Computed values

junction between Cd0.1875Zn0.8125Se and MgSe0.5S0.5, (001) orientation, at the in-plane lattice constant of Cd0.1875Zn0.8125Se by HSE06 + SOC → electron barrier from the first layer into the second layer 0.712 eV, hole barrier from the first layer into the second layer 1.072 eV, computed E_g(first layer) 2.071 eV, computed E_g(second layer) 3.855 eV
LaCoSi (space group P4/nmm) by r2SCAN+rVV10 → modulus of rigidity 35.7 GPa, Young's modulus of elasticity 88.7 GPa, Poisson coefficient 0.24, density 6.35 g/cc, K 51.7 GPa, elastic anisotropy index Aᵁ 2.5
Pu2C3-type Ce2C3 by r2SCAN (remark: metallic, and in good metals electrons carry most of the heat) → B/G ratio 1.64, longitudinal elastic wave velocity (v_l) 5.59 km/s, transverse sound velocity 3.24 km/s, mean sound velocity v_m 3.60 km/s, Debye characteristic temperature 436 K, κ_L,min 1.1 W/mK [experiment: Debye temperature = 199 K]
Sr2InTiS5 (space group Cmc2_1) by r2SCAN → width of the magnon spectrum 58 meV